Computed values

- copper gallium chromium oxide Cu2GaCrO4 (P-3m1): r2SCAN+U vibrational entropy at 50 K 12.0 J/(mol K), vibrational entropy at 100 K 41.6 J/(mol K), vibrational entropy at 200 K 102.4 J/(mol K), vibrational entropy at 298 K 156.8 J/(mol K), vibrational entropy at 600 K 275.2 J/(mol K), vibrational entropy at 1000 K 372.8 J/(mol K)
- Mg2ZnTeO6 (R3): DFT (r2SCAN) vibrational entropy at 50 K 7 J/(mol K), vibrational entropy at 100 K 33 J/(mol K), vibrational entropy at 200 K 101 J/(mol K), vibrational entropy at 298 K 165 J/(mol K), vibrational entropy at 600 K 312 J/(mol K), vibrational entropy at 1000 K 432 J/(mol K)
- β-magnesium pyrovanadate (Mg2V2O7): DFT (r2SCAN) vibrational entropy at 50 K 10 J/(mol K), vibrational entropy at 100 K 42 J/(mol K), vibrational entropy at 200 K 122 J/(mol K), vibrational entropy at 298 K 192 J/(mol K), vibrational entropy at 600 K 350 J/(mol K), vibrational entropy at 1000 K 482 J/(mol K); vs observed: standard entropy 200.4 J/(mol K) (triclinic, 298 K)
- potassium pyrosulfate (K2S2O7) (C2/c): DFT (r2SCAN) vibrational entropy at 50 K 32 J/(mol K), vibrational entropy at 100 K 88 J/(mol K), vibrational entropy at 200 K 178 J/(mol K), vibrational entropy at 298 K 245 J/(mol K), vibrational entropy at 600 K 395 J/(mol K), vibrational entropy at 1000 K 521 J/(mol K); vs observed: standard entropy 255 J/(mol K) (298 K)
- ruthenium iridium oxide Ru3IrO8 (Immm): DFT (r2SCAN) vibrational entropy at 50 K 6 J/(mol K), vibrational entropy at 100 K 31 J/(mol K), vibrational entropy at 200 K 103 J/(mol K), vibrational entropy at 298 K 176 J/(mol K), vibrational entropy at 600 K 348 J/(mol K), vibrational entropy at 1000 K 491 J/(mol K)
- SiH (P-3m1): r2SCAN+rVV10 vibrational entropy at 50 K 3.2 J/(mol K), vibrational entropy at 100 K 8.8 J/(mol K), vibrational entropy at 200 K 19.6 J/(mol K), vibrational entropy at 298 K 29.6 J/(mol K), vibrational entropy at 600 K 53.4 J/(mol K), vibrational entropy at 1000 K 74.4 J/(mol K)
- PdP3 (Im-3): DFT (r2SCAN) vibrational entropy at 50 K 4.8 J/(mol K), vibrational entropy at 100 K 22.4 J/(mol K), vibrational entropy at 200 K 62.4 J/(mol K), vibrational entropy at 298 K 94.4 J/(mol K), vibrational entropy at 600 K 158.8 J/(mol K), vibrational entropy at 1000 K 208.8 J/(mol K)
- copper cobalt gallium fluoride CuCoGaF6 (P-31c): r2SCAN+U vibrational entropy at 50 K 24.3 J/(mol K), vibrational entropy at 100 K 71.1 J/(mol K), vibrational entropy at 200 K 162.9 J/(mol K), vibrational entropy at 298 K 234.0 J/(mol K), vibrational entropy at 600 K 378.0 J/(mol K), vibrational entropy at 1000 K 490.5 J/(mol K)
- neodymium ruthenium oxide Nd3RuO7 (Amm2): DFT (r2SCAN) vibrational entropy at 50 K 24 J/(mol K), vibrational entropy at 100 K 70 J/(mol K), vibrational entropy at 200 K 167 J/(mol K), vibrational entropy at 298 K 248 J/(mol K), vibrational entropy at 600 K 417 J/(mol K), vibrational entropy at 1000 K 551 J/(mol K)
- indium iridium oxide In2IrO6 (P4_2/mnm): DFT (r2SCAN) vibrational entropy at 50 K 12.6 J/(mol K), vibrational entropy at 100 K 46.8 J/(mol K), vibrational entropy at 200 K 118.8 J/(mol K), vibrational entropy at 298 K 180.0 J/(mol K), vibrational entropy at 600 K 314.1 J/(mol K), vibrational entropy at 1000 K 423.9 J/(mol K)
- KBe2B3O7 (C2/c): DFT (r2SCAN) vibrational entropy at 50 K 10 J/(mol K), vibrational entropy at 100 K 42 J/(mol K), vibrational entropy at 200 K 108 J/(mol K), vibrational entropy at 298 K 169 J/(mol K), vibrational entropy at 600 K 324 J/(mol K), vibrational entropy at 1000 K 467 J/(mol K)
- Ba7In(BO3)6 (R-3): DFT (r2SCAN) vibrational entropy at 50 K 86 J/(mol K), vibrational entropy at 100 K 253 J/(mol K), vibrational entropy at 200 K 531 J/(mol K), vibrational entropy at 298 K 739 J/(mol K), vibrational entropy at 600 K 1187 J/(mol K), vibrational entropy at 1000 K 1562 J/(mol K)
- SrGe2O5 (C2/c): DFT (r2SCAN) vibrational entropy at 50 K 8.8 J/(mol K), vibrational entropy at 100 K 34.4 J/(mol K), vibrational entropy at 200 K 93.6 J/(mol K), vibrational entropy at 298 K 146.4 J/(mol K), vibrational entropy at 600 K 263.2 J/(mol K), vibrational entropy at 1000 K 360.0 J/(mol K)
- barium chromium sulfide BaCrS2 (P4/nmm): DFT (r2SCAN) vibrational entropy at 50 K 17.6 J/(mol K), vibrational entropy at 100 K 50.0 J/(mol K), vibrational entropy at 200 K 102.4 J/(mol K), vibrational entropy at 298 K 138.0 J/(mol K), vibrational entropy at 600 K 205.2 J/(mol K), vibrational entropy at 1000 K 255.6 J/(mol K)
- SnGeSe2 (Pmc2_1): r2SCAN+rVV10 vibrational entropy at 50 K 30.4 J/(mol K), vibrational entropy at 100 K 73.2 J/(mol K), vibrational entropy at 200 K 132.8 J/(mol K), vibrational entropy at 298 K 170.8 J/(mol K), vibrational entropy at 600 K 239.6 J/(mol K), vibrational entropy at 1000 K 290.0 J/(mol K)
- lanthanum nickel tin oxide La2NiSnO6 (P2_1/c): r2SCAN+U vibrational entropy at 50 K 16 J/(mol K), vibrational entropy at 100 K 59 J/(mol K), vibrational entropy at 200 K 149 J/(mol K), vibrational entropy at 298 K 224 J/(mol K), vibrational entropy at 600 K 380 J/(mol K), vibrational entropy at 1000 K 503 J/(mol K)
- lanthanum cerium yttrium nitride La4Ce3YN8 (R-3m): DFT (r2SCAN) vibrational entropy at 50 K 34 J/(mol K), vibrational entropy at 100 K 133 J/(mol K), vibrational entropy at 200 K 322 J/(mol K), vibrational entropy at 298 K 459 J/(mol K), vibrational entropy at 600 K 725 J/(mol K), vibrational entropy at 1000 K 925 J/(mol K)
- CsAgPSe3 (P2_1/c): r2SCAN+rVV10 vibrational entropy at 50 K 57.0 J/(mol K), vibrational entropy at 100 K 119.4 J/(mol K), vibrational entropy at 200 K 201.6 J/(mol K), vibrational entropy at 298 K 255.6 J/(mol K), vibrational entropy at 600 K 356.4 J/(mol K), vibrational entropy at 1000 K 432.0 J/(mol K)
- In2BP3O12 (P6_3/m): DFT (r2SCAN) vibrational entropy at 50 K 23 J/(mol K), vibrational entropy at 100 K 79 J/(mol K), vibrational entropy at 200 K 193 J/(mol K), vibrational entropy at 298 K 292 J/(mol K), vibrational entropy at 600 K 524 J/(mol K), vibrational entropy at 1000 K 729 J/(mol K)
- Cu2B2Se3S (C2): DFT (r2SCAN) vibrational entropy at 50 K 17.6 J/(mol K), vibrational entropy at 100 K 60.8 J/(mol K), vibrational entropy at 200 K 141.6 J/(mol K), vibrational entropy at 298 K 204.0 J/(mol K), vibrational entropy at 600 K 329.6 J/(mol K), vibrational entropy at 1000 K 428.8 J/(mol K)
- Ba4CaTe5 (R-3m): r2SCAN+rVV10 vibrational entropy at 50 K 92 J/(mol K), vibrational entropy at 100 K 221 J/(mol K), vibrational entropy at 200 K 381 J/(mol K), vibrational entropy at 298 K 478 J/(mol K), vibrational entropy at 600 K 651 J/(mol K), vibrational entropy at 1000 K 778 J/(mol K)
- Sr3NiPtO6 (R-3c): r2SCAN+U vibrational entropy at 50 K 16 J/(mol K), vibrational entropy at 100 K 69 J/(mol K), vibrational entropy at 200 K 176 J/(mol K), vibrational entropy at 298 K 260 J/(mol K), vibrational entropy at 600 K 432 J/(mol K), vibrational entropy at 1000 K 568 J/(mol K)
- KSbS2 (C2/c): r2SCAN+rVV10 vibrational entropy at 50 K 23.2 J/(mol K), vibrational entropy at 100 K 57.6 J/(mol K), vibrational entropy at 200 K 111.2 J/(mol K), vibrational entropy at 298 K 147.2 J/(mol K), vibrational entropy at 600 K 214.8 J/(mol K), vibrational entropy at 1000 K 265.2 J/(mol K)
- C5H5ClCuN2O3 (C2/c): r2SCAN+rVV10 vibrational entropy at 50 K 24 J/(mol K), vibrational entropy at 100 K 68 J/(mol K), vibrational entropy at 200 K 151 J/(mol K), vibrational entropy at 298 K 221 J/(mol K), vibrational entropy at 600 K 393 J/(mol K), vibrational entropy at 1000 K 556 J/(mol K)